Computed values

DFT-r2SCAN predicts that RbKBa5Nb8O26 (P4/mmm) has a magnetic moment per formula unit of 0.00 μB.